Ag$_4$Zn$_2$Si$_2$Se$_3$S$_5$ [#1], uniaxial strain ∥ [100]: +4.5%
functional: PET-OMAD-S (machine-learned potential)
strain energy per atom: 11.00 meV atom⁻¹
σ (uniaxial, tension positive): 3.646 GPa

Co$_2$NiAg$_3$ [#156], -1% (0001) biaxial strain
functional: EAM (force field)
strain energy per atom: 2.227 meV atom⁻¹
average in-plane stress (σ$_{xx}$ + σ$_{yy}$)/2 (tensile > 0): -2.542 GPa

Hf$_3$NbC$_2$Si$_2$ [#156], +4.5% strain along the [1$\bar{1}$00] axis, no transverse cell relaxation
functional: PET-OMat-S (machine-learned potential)
strain energy per atom: 23.96 meV atom⁻¹
σ (uniaxial, tension positive): 10.68 GPa

magnesium ditantalate [#136], +1.5% (001) biaxial strain
functional: PET-OMat-S+D3(BJ) (machine-learned potential)
strain energy per atom: 5.307 meV atom⁻¹
average in-plane stress (σ$_{xx}$ + σ$_{yy}$)/2 (tensile > 0): 4.819 GPa

YCuMnGe2 [I-4m2], +1.5% uniaxial strain along [110], other dimensions held
functional: MACE-MPA-0 (machine-learned potential)
strain energy per atom: 1.878 meV atom⁻¹
σ (uniaxial, tension positive): 2.258 GPa

Co$_3$Si [#221], +1.5% biaxial (111) strain at constant perpendicular cell length
functional: SevenNet-l3i5 (machine-learned potential)
strain energy per atom: 5.938 meV atom⁻¹
average in-plane stress (σ$_{xx}$ + σ$_{yy}$)/2 (tensile > 0): 5.836 GPa

AgVF6 [C2/m], -1% uniaxial strain along [010]
functional: DFT-PBEsol
strain energy per atom: 0.054 meV atom⁻¹
σ (uniaxial, tension positive): -0.088 GPa

elemental selenium [#152], [11$\bar{2}$0]–[0001] shear strain: +0.75%
functional: r²SCAN+D3(BJ)
strain energy per atom: 0.106 meV atom⁻¹
tangential stress: 0.164 GPa

VTi$_5$C$_6$ [#12], +0.75% (100) biaxial strain
functional: GFN1-xTB (tight binding)
strain energy per atom: 1.583 meV atom⁻¹
average in-plane stress (σ$_{xx}$ + σ$_{yy}$)/2 (tensile > 0): 3.360 GPa

CoSb2-type iridium dinitride, +1.2% (010) biaxial strain
functional: DFT-PBEsol
strain energy per atom: 7.376 meV atom⁻¹
average in-plane stress (σ$_{xx}$ + σ$_{yy}$)/2 (tensile > 0): 10.60 GPa

LuNbSe$_4$ [#15], +0.5% (001) biaxial strain
functional: PET-OMat-S (machine-learned potential)
strain energy per atom: 0.250 meV atom⁻¹
average in-plane stress (σ$_{xx}$ + σ$_{yy}$)/2 (tensile > 0): 0.328 GPa

MnCr$_2$SiSe$_6$ [#146], +2% (0001) biaxial strain
functional: MACE-MPA-0 (machine-learned potential)
strain energy per atom: 5.810 meV atom⁻¹
average in-plane stress (σ$_{xx}$ + σ$_{yy}$)/2 (tensile > 0): 2.225 GPa

tin(II) oxide [#31], -2% (001) biaxial strain
functional: DFT (LDA)
remark: doubtful: it relaxed to a cell whose proportions differ from the given one's by over 8%
strain energy per atom: 3.074 meV atom⁻¹
average in-plane stress (σ$_{xx}$ + σ$_{yy}$)/2 (tensile > 0): -1.355 GPa

MgSc$_2$GeO$_6$ [#164], +1.6% biaxial (0001) strain at constant perpendicular cell length
functional: DFT-r2SCAN
remark: doubtful
strain energy per atom: 5.643 meV atom⁻¹

In$_5$AsSb$_4$ [#160], +1.5% (0001) biaxial strain
functional: DFT-r2SCAN
strain energy per atom: 4.399 meV atom⁻¹
average in-plane stress (σ$_{xx}$ + σ$_{yy}$)/2 (tensile > 0): 1.373 GPa

Al2AsSb [I-42d], +2.4% biaxial strain in the (001) plane, other dimensions held
functional: DFT-PBEsol
strain energy per atom: 12.14 meV atom⁻¹
average in-plane stress (σ$_{xx}$ + σ$_{yy}$)/2 (tensile > 0): 3.020 GPa

Mg$_4$GeSe$_5$ [#87], +1% (001) biaxial strain
functional: MACE-MPA-0 (machine-learned potential)
strain energy per atom: 1.763 meV atom⁻¹
average in-plane stress (σ$_{xx}$ + σ$_{yy}$)/2 (tensile > 0): 1.286 GPa

half-Heusler ZrNiGe, +3% (001) biaxial strain
functional: PET-OMat-S (machine-learned potential)
strain energy per atom: 24.40 meV atom⁻¹
average in-plane stress (σ$_{xx}$ + σ$_{yy}$)/2 (tensile > 0): 7.282 GPa

Al$_4$AsSb$_3$ [#115], uniaxial strain ∥ [100]: -2%
functional: DFT-r2SCAN
strain energy per atom: 3.303 meV atom⁻¹
σ (uniaxial, tension positive): -1.923 GPa

rutile SnO2 [P42/mnm], +1.5% biaxial strain in the (100) plane, other dimensions held
functional: WC
strain energy per atom: 7.603 meV atom⁻¹
average in-plane stress (σ$_{xx}$ + σ$_{yy}$)/2 (tensile > 0): 6.502 GPa

wurtzite cadmium(II) selenide [#186], uniaxial strain ∥ [1$\bar{1}$00]: +2%
functional: MACE-MPA-0+D3(BJ) (machine-learned potential)
strain energy per atom: 1.192 meV atom⁻¹
σ (uniaxial, tension positive): 0.676 GPa

y-YDS, +1% biaxial (010) strain at constant perpendicular cell length
functional: DFT-r2SCAN
strain energy per atom: 1.620 meV atom⁻¹
average in-plane stress (σ$_{xx}$ + σ$_{yy}$)/2 (tensile > 0): 2.437 GPa

HfFe$_4$Zr [#216], uniaxial strain ∥ [001]: -1%
functional: DFT-PBEsol
strain energy per atom: 0.694 meV atom⁻¹
σ (uniaxial, tension positive): -1.539 GPa

HgSc₄As₄Se [R3m], -1.5% uniaxial strain along [11-20]
functional: SevenNet-l3i5 (machine-learned potential)
strain energy per atom: 0.256 meV atom⁻¹
σ (uniaxial, tension positive): -0.194 GPa